Crystal	Symmetry	Case	Method	Remark	Result
orthorhombic La2RhAu	Amm2	-	DFT-r2SCAN	-	interband ε2 (0.5 eV) 74; interband ε2 (0.75 eV) 39; interband ε2 (1 eV) 27; interband ε2 (1.25 eV) 20; interband ε2 (1.5 eV) 20; interband ε2 (2 eV) 17
(110)-oriented tetragonal Ca5Mg4Al surface	P4/mmm	8.2 Å film	DFT-r2SCAN	-	surface energy 0.67 J/m²
orthorhombic Rb2NaTiCl6	Immm	-	DFT-HSE06	-	sizes of the largest moments within atomic spheres (Ti) 0.82 μB
orthorhombic RbAgO2	Cmcm	-	a model fitted to full electron-phonon transport (PBEsol, on bands fitted to HSE06's)	-	best power factor with electrons, as a mean over directions, by a model fitted to full matrix elements 3.3 μW/(cm K²)
cubic CaCd3Se4	P-43m	-	r2SCAN+rVV10	-	volume 29.9 Å³ per atom
tetragonal HfTiPd	P4/nmm	-	DFT-r2SCAN	-	resistivity times mean free path along worst axis 18.0 ×10⁻¹⁶ Ω m²
Rb4Pb3Ge	P-43n	temperature: 300	Boltzmann equation in PET-MAD, on a structure that the potential relaxed and DFT didn't	-	mean lattice thermal conductivity at 300 K by the Boltzmann equation in a learned potential 0.21 W/(m K); lattice thermal conductivity in its best direction at 300 K by the Boltzmann equation in a learned potential 0.21 W/(m K); lattice thermal conductivity in its worst direction at 300 K by the Boltzmann equation in a learned potential 0.21 W/(m K); ratio of the best direction's lattice thermal conductivity to the worst's at 300 K by the Boltzmann equation in a learned potential 1.00; mean lattice thermal conductivity with one isotope of each element at 300 K by the Boltzmann equation in a learned potential 0.21 W/(m K); mean width of the phonons, as a share of their frequency, at 300 K by the Boltzmann equation in a learned potential 5.59 %
NaY(PO4)F	C2/m	holes	r2SCAN + SOC	The holes are so heavy that they may hop rather than move in bands, which the calculation assumes	highest power factor over relaxation time (300 K) 12 ×10¹⁰ W/(m K² s); highest power factor over relaxation time (600 K) 14 ×10¹⁰ W/(m K² s); highest power factor over relaxation time (900 K) 15 ×10¹⁰ W/(m K² s)
CsSbCl4F2	P42/m	-	r2SCAN+rVV10	-	density 2.78 g/cm³
Mg6AuGa2	Immm	-	DFT-r2SCAN	-	wavelength (dip in reflectance) 540 nm; reflectance (dip in reflectance) 43 %
trigonal CsSrIrH6	P312	-	r2SCAN + SOC	-	valence spin splitting 43 meV; valence spin splitting coefficient α 0.13 eV Å; conduction spin splitting 0.00 meV
R-3m Ba3Nb2O8(0001) on R-3m YOF(0001)	-	-	r2SCAN+rVV10 with HSE06 band edges	-	valence offset (film less substrate) 2.01 eV; conduction offset (film less substrate) 1.54 eV
LiNa2BiCl6	R3	-	SevenNet-0+D3(BJ) (machine-learned potential)	-	lowest optical phonon at the zone centre (negative if imaginary) 66.55 cm⁻¹
tetragonal ZrNi5Al4	P4/mmm	-	DFT-r2SCAN	-	lattice constant a 2.899 Å; lattice constant c 14.96 Å; density 6.509 g/cm³; mean distance to the nearest neighbour 2.498 Å; shortest distance between two atoms 2.452 Å
Cu2ZnSnSe3S	Cm	-	r2SCAN + SOC	The undoped crystal's own electrons and holes change the coefficient by 10 μV/K or more up to 10¹⁹ per cm³ at 300 K, up to 10²⁰ at 600 K and up to 10²⁰ at 900 K, and the second set's often at heavier doping and lower temperature too. Those values, of which some even have their sign reversed, hang on the gap, and on giving electrons and holes the same relaxation time. r2SCAN usually makes a gap too narrow. HSE06 gives these bands a gap of 0.68 eV	undoped carriers of each sign (300 K) 8.6e+17 per cm³; undoped carriers of each sign (600 K) 5.7e+18 per cm³; undoped carriers of each sign (900 K) 2.1e+19 per cm³
monoclinic PrNb3O9	P21/c	-	DFT-r2SCAN	-	shear modulus 75.2 GPa; Young's modulus 189 GPa; Poisson ratio 0.26; density 5.53 g/cm³; hydrostatic bulk modulus 130 GPa; universal anisotropy index 0.31